r2SCAN+U run on UTl2KI6 (R3) finished: Js = 0.071 T
r²SCAN run on W5O12F2 (Cmmm) finished: density = 7.21 g/cc, energy above the convex hull of competing phases = 145 meV atom⁻¹, cohesive energy per atom = 6.20 eV per atom, DOS(EF) = 0.31 per eV per atom
HSE06 run on wurtzite AlN (P63mc), Ga on Al's site (remark: shallow levels aren't counted) finished: q (only stable state) = 0 e
PBEsol run on CrRbSe2 (C2/c) finished: atomic volume = 28.5 A^3/atom
r2SCAN+rVV10 shifted to the HSE06 gap run on Sr3TeS2 (P-3m1) finished: ordinary index no at 589 nm (E ⊥ c) = 2.32, refractive index along the c axis at 589 nm = 2.31
r²SCAN run on Zn13Mo (C2/m) finished: average QTAIM charge of Mo = -0.01 e, average QTAIM charge of Zn = 0.00 e
r²SCAN run on IrRu2W (Amm2) finished: unscreened free-carrier plasma energy ħω_p = 4.66 eV, minimum unscreened plasma energy over polarizations = 4.60 eV, solar absorptivity of the opaque material = 37 %, visible light transmission (VLT) through a 10 nm film = 9 %, hyperbolic spectral bandwidth Δ(ħω) = 0.00 eV, average interband contribution to Im(ε) in the 800–2500 nm range = 47
r2SCAN with HSE06 band edges run on Pd/amorphous HfO2 interface (remark: a learned potential made the glass; doubtful) finished: p-type SBH = 2.933 eV